DFT results

We ran HSE06+D3 on TlBi5B10O24 (space group P21) and found that its total magnetic moment is 0.00 μB per formula unit.
When Fe3Co2Ni (space group P-3m1) is calculated with PBEsol, the total magnetic moment is 12.4 μB per formula unit.
When rutile-type IrO2 is calculated with MS2, the total magnetic moment is 0.00 μB per formula unit.
We ran r2SCAN on BaSrSnO4 (space group Cmc21) and found that its total magnetic moment is 0.00 μB per formula unit.
We ran r2SCAN on Mg17AuAl11 (space group Cm) and found that its total magnetic moment is 0.00 μB per formula unit.
When ReMn2B6 (space group Cmcm) is calculated with PBE, the total magnetic moment is 0.00 μB per formula unit.
When TaI2Br5 (space group I4mm) is calculated with r2SCAN+rVV10, the total magnetic moment is 0.55 μB per formula unit.
When MoGa31Sn7Sb16AsTe8 (space group Cm) is calculated with r2SCAN+rVV10, the total magnetic moment is 0.00 μB per formula unit.
We ran r2SCAN on Li2Zn3P2H2 (space group P1) and found that its total magnetic moment is 0.00 μB per formula unit.
We ran PBEsol on Li2NiCo3O8 (space group R3m) (remark: another spin order may be lower) and found that its total magnetic moment is 0.81 μB per formula unit.
When Ti3Ag2Al (space group P4/mmm) is calculated with HSE06 (remark: another spin order may be lower), the total magnetic moment is 3.16 μB per formula unit.
When Zn(IO3)(NO3) (space group P3) is calculated with r2SCAN+rVV10, the total magnetic moment is 0.00 μB per formula unit.
When Cd(OCN)2 (space group C2/m) is calculated with r2SCAN+rVV10, the total magnetic moment is 0.00 μB per formula unit.
We ran r2SCAN+rVV10 on TcI2Cl2 (space group Immm) and found that its total magnetic moment is 0.00 μB per formula unit.
When MgZnNi3O8 (space group R-3m) is calculated with HSE06, the total magnetic moment is 0.00 μB per formula unit.
When Rb2N2F (space group C2/m) is calculated with r2SCAN, the total magnetic moment is 0.00 μB per formula unit.
We ran PBEsol+U on FeAlO3 (space group R32) and found that its total magnetic moment is 0.00 μB per formula unit.
We ran r2SCAN+rVV10 on Ba3Ge4 (space group P-4m2) and found that its total magnetic moment is 0.00 μB per formula unit.
We ran r2SCAN on Sr3CaHfO6 (space group R-3c) and found that its total magnetic moment is 0.00 μB per formula unit.
When CdCl2-type CoCl2 (space group R-3m) is calculated with B3LYP (remark: it relaxed far from the starting structure; in its own antiferromagnetic order), the total magnetic moment is 0.00 μB per formula unit.
When U4Ga13 (space group Im-3m) is calculated with PBE, the total magnetic moment is 0.00 μB per formula unit.
When Y2MnCoPb2 (space group P-4m2) is calculated with PBEsol (remark: another spin order may be lower), the total magnetic moment is 4.28 μB per formula unit.
When Cr9CoIr2 (space group Immm) is calculated with r2SCAN (remark: doubtful: it relaxed to a cell whose proportions differ from the given one's by over 8%; another spin order may be lower), the total magnetic moment is 8.86 μB per formula unit.
When columbite-type MgV2O6 (space group Pbcn) is calculated with r2SCAN+U, the total magnetic moment is 0.00 μB per formula unit.
When Ba2AgF6 (space group Cmce) is calculated with r2SCAN, the total magnetic moment is 1.00 μB per formula unit.
When orthoferrite YbFeO3 (space group Pnma) is calculated with r2SCAN+rVV10 (remark: in its own antiferromagnetic order), the total magnetic moment is 0.00 μB per formula unit.
When TiMn3O6 (space group R3) is calculated with PBEsol (remark: other calculations of this phase find no net moment), the total magnetic moment is 3.0 μB per formula unit.
We ran r2SCAN on La3FeSi3 (space group C2/m) and found that its total magnetic moment is 0.00 μB per formula unit.
We ran r2SCAN on Y3Si5 (space group P-62m) and found that its total magnetic moment is 0.00 μB per formula unit.
When AgPt2Se3 (space group P-3m1) is calculated with r2SCAN+rVV10, the total magnetic moment is 0.00 μB per formula unit.
We ran r2SCAN+rVV10 on CuF3 (space group R-3) (remark: the magnetic order is undecided) and found that its total magnetic moment is 2.0 μB per formula unit.
When Pt3Au3NiSn (space group Amm2) is calculated with MS-PBEl (remark: another spin order may be lower), the total magnetic moment is 1.06 μB per formula unit.